Simulation summary

When olivine Mn2GeO4 (at 300 K) is calculated with r²SCAN+U, the median speed (heat carriers along the worst direction) is 2.1 km/s and the median lifetime (heat carriers along the worst direction) is 8.2 ps.

We ran r²SCAN+rVV10 on Pd(SO4)2 [C2/m, #12] (at 600 K) and found that its median speed (heat carriers) is 2.7 km/s and its median lifetime (heat carriers) is 1.9 ps.

When copper chromium selenide (Cu2CrSe4) [I-42m, #121] (at 300 K) is calculated with r²SCAN+rVV10, the median speed (heat carriers along the worst direction) is 1.1 km/s and the median lifetime (heat carriers along the worst direction) is 39 ps.

When barium niobium oxide (BaNb2O6) [Pbam, #55] (at 300 K) is calculated with DFT-r2SCAN, the median speed (heat carriers along the worst direction) is 1.8 km/s and the median lifetime (heat carriers along the worst direction) is 3.1 ps.

When sodium tin nitride (NaSnN) [P63mc, #186] (at 300 K) is calculated with r²SCAN+rVV10, the median speed (heat carriers along the best direction) is 2.3 km/s and the median lifetime (heat carriers along the best direction) is 13 ps.

When SrBiCuOSe2 [P21/m, #11] (at 300 K) is calculated with DFT-r2SCAN, the median speed (heat carriers along the best direction) is 1.3 km/s and the median lifetime (heat carriers along the best direction) is 4.5 ps.

When Nb2PdSe2S4 [C2/m] (at 300 K) is calculated with r²SCAN+rVV10, the median speed (heat carriers along the best direction) is 2.7 km/s and the median lifetime (heat carriers along the best direction) is 20 ps.

We ran DFT-r2SCAN on Cu2PO4 [P-1, #2] (at 300 K) and found that its median speed (heat carriers) is 2.0 km/s.

We ran r²SCAN+U on MoO(SO4) [P-1, #2] (at 300 K) and found that its median speed (heat carriers along the worst direction) is 1.8 km/s.

We ran DFT-r2SCAN on LiBeBO3 [P-1, #2] (at 600 K) and found that its median speed (heat carriers along the best direction) is 3.6 km/s and its median lifetime (heat carriers along the best direction) is 3.9 ps.

We ran DFT-r2SCAN on MgIn2(BO3)2 [P-1, #2] (at 300 K) and found that its median speed (heat carriers along the best direction) is 2.1 km/s and its median lifetime (heat carriers along the best direction) is 6.4 ps.

When SiSeS [P21/c] (at 300 K) is calculated with r²SCAN+rVV10, the median speed (heat carriers along the best direction) is 1.8 km/s and the median lifetime (heat carriers along the best direction) is 12 ps.

We ran r²SCAN+rVV10 on MgPSe2S [C2/m, #12] (at 600 K) and found that its median speed (heat carriers along the worst direction) is 1.6 km/s and its median lifetime (heat carriers along the worst direction) is 21 ps.

We ran DFT-r2SCAN on MgTiN2 [Pnma] (at 300 K) and found that its median speed (heat carriers along the best direction) is 5.0 km/s and its median lifetime (heat carriers along the best direction) is 14 ps.

We ran DFT-r2SCAN on TiPN3 [Amm2, #38] (at 300 K) and found that its median speed (heat carriers along the worst direction) is 4.0 km/s and its median lifetime (heat carriers along the worst direction) is 3.6 ps.

We ran r²SCAN+U on cesium vanadium fluoride (CsVF4) [P2/c, #13] (at 300 K) and found that its median speed (heat carriers along the worst direction) is 1.4 km/s and its median lifetime (heat carriers along the worst direction) is 2.3 ps.

When NiC2N4H2 [Pnnm, #58] (at 300 K) is calculated with DFT-r2SCAN, the median speed (heat carriers) is 3.6 km/s.

We ran r²SCAN+rVV10 on MgIn2Se4 [R-3m] (at 600 K) and found that its median speed (heat carriers along the worst direction) is 1.3 km/s and its median lifetime (heat carriers along the worst direction) is 36 ps.

We ran DFT-r2SCAN on barium lanthanum tantalum nitride (BaLa2Ta2N6) [I4/mmm, #139] (at 600 K) and found that its median speed (heat carriers along the worst direction) is 1.8 km/s and its median lifetime (heat carriers along the worst direction) is 6.9 ps.

When potassium copper zirconium sulfide (KCuZrS3) [Cmcm, #63] (at 300 K) is calculated with DFT-r2SCAN, the median speed (heat carriers along the best direction) is 2.5 km/s and the median lifetime (heat carriers along the best direction) is 5.3 ps.

We ran DFT-r2SCAN on scandium carbide (Sc4C3) [I-43d, #220] (at 300 K) and found that its median speed (heat carriers) is 3.7 km/s.

We ran DFT-r2SCAN on La2CrO6 [C2/c] (at 300 K) and found that its median speed (heat carriers) is 2.5 km/s and its median lifetime (heat carriers) is 3.9 ps.

When Co(VO)2(PO4)2·4H2O [P-1, #2] (at 300 K) is calculated with r²SCAN+U, the median speed (heat carriers) is 2.8 km/s.

When CuMn(PO4)2 [P21/m, #11] (at 300 K) is calculated with r²SCAN+U, the median speed (heat carriers along the best direction) is 2.3 km/s and the median lifetime (heat carriers along the best direction) is 1.8 ps.

When SrAl2Se4 [Cccm] (at 600 K) is calculated with r²SCAN+rVV10, the median speed (heat carriers along the worst direction) is 1.5 km/s and the median lifetime (heat carriers along the worst direction) is 5.8 ps.

When CuPtTeO6 [C2/c, #15] (at 300 K) is calculated with DFT-r2SCAN, the median speed (heat carriers along the best direction) is 2.3 km/s and the median lifetime (heat carriers along the best direction) is 14 ps.

We ran r²SCAN+rVV10 on InGeTe3 [P-31m, #162] (at 600 K) and found that its median speed (heat carriers along the worst direction) is 1.1 km/s and its median lifetime (heat carriers along the worst direction) is 24 ps.

We ran DFT-r2SCAN on calcium niobium tungsten nitride (Ca2NbWN5) [Cmc21, #36] (at 600 K) and found that its median speed (heat carriers along the worst direction) is 1.8 km/s and its median lifetime (heat carriers along the worst direction) is 3.0 ps.

We ran r²SCAN+U on CoP2O6 [C2/c, #15] (at 300 K) and found that its median speed (heat carriers along the best direction) is 2.8 km/s and its median lifetime (heat carriers along the best direction) is 2.1 ps.

When β1-K2ThF6 (at 300 K) is calculated with DFT-r2SCAN, the median speed (heat carriers along the worst direction) is 1.6 km/s and the median lifetime (heat carriers along the worst direction) is 5.9 ps.

When KAl(CO3)2 [R-3, #148] (at 300 K) is calculated with DFT-r2SCAN, the median speed (heat carriers along the best direction) is 2.9 km/s and the median lifetime (heat carriers along the best direction) is 4.6 ps.

When Al2Se2S [C2/m, #12] (at 300 K) is calculated with r²SCAN+rVV10, the median speed (heat carriers along the worst direction) is 1.8 km/s and the median lifetime (heat carriers along the worst direction) is 56 ps.